DFT results

We ran r²SCAN on AgTeSe2 (space group No. 107) and found that its spectral width of the hyperbolic regime is 1.16 eV and its avg. Im ε_inter for λ from 800 to 2500 nm is 32.
We ran r²SCAN on AuTi3O (space group No. 63) and found that its spectral width of the hyperbolic regime is 0.00 eV and its avg. Im ε_inter for λ from 800 to 2500 nm is 41.
When Ag2PtLa5 (space group No. 55) is calculated with r²SCAN, the spectral width of the hyperbolic regime is 0.00 eV and the avg. Im ε_inter for λ from 800 to 2500 nm is 45.
When Ir3Zn7 (space group C2/m) is calculated with r²SCAN, the spectral width of the hyperbolic regime is 0.00 eV and the avg. Im ε_inter for λ from 800 to 2500 nm is 34.
When Zn6Ag6Sr (space group No. 71) is calculated with r²SCAN, the spectral width of the hyperbolic regime is 0.00 eV and the avg. Im ε_inter for λ from 800 to 2500 nm is 51.
When Hf2Ni2Cu2InAl (space group P-4m2) is calculated with r²SCAN, the spectral width of the hyperbolic regime is 0.00 eV and the avg. Im ε_inter for λ from 800 to 2500 nm is 31.
We ran r²SCAN on Ga5Zn3Ca2 (space group No. 115) and found that its spectral width of the hyperbolic regime is 0.00 eV and its avg. Im ε_inter for λ from 800 to 2500 nm is 24.
We ran r²SCAN on Al5Rh2La (space group No. 71) and found that its spectral width of the hyperbolic regime is 0.00 eV and its avg. Im ε_inter for λ from 800 to 2500 nm is 35.
When Pt2Pd3Mg (space group No. 11) is calculated with r²SCAN, the spectral width of the hyperbolic regime is 0.00 eV and the avg. Im ε_inter for λ from 800 to 2500 nm is 53.
When Co3Fe (space group No. 74) is calculated with r²SCAN, the spectral width of the hyperbolic regime is 0.00 eV and the avg. Im ε_inter for λ from 800 to 2500 nm is 22.
When Pd4Mg8Ca (space group No. 139) is calculated with r²SCAN, the spectral width of the hyperbolic regime is 0.00 eV and the avg. Im ε_inter for λ from 800 to 2500 nm is 34.
We ran r²SCAN on PtPd2Te4 (space group No. 12) and found that its spectral width of the hyperbolic regime is 0.00 eV and its avg. Im ε_inter for λ from 800 to 2500 nm is 54.
When Sn2GaY (space group No. 139) is calculated with r²SCAN, the spectral width of the hyperbolic regime is 0.00 eV and the avg. Im ε_inter for λ from 800 to 2500 nm is 52.
We ran r²SCAN on Sc2Ni2Zn (space group P4/mbm) and found that its spectral width of the hyperbolic regime is 0.00 eV and its avg. Im ε_inter for λ from 800 to 2500 nm is 45.
When Ga3Ir4La2Sb (space group No. 115) is calculated with r²SCAN, the spectral width of the hyperbolic regime is 0.08 eV and the avg. Im ε_inter for λ from 800 to 2500 nm is 35.
We ran r²SCAN on Zn2Pd2MgSc2 (space group No. 12) and found that its spectral width of the hyperbolic regime is 0.00 eV and its avg. Im ε_inter for λ from 800 to 2500 nm is 39.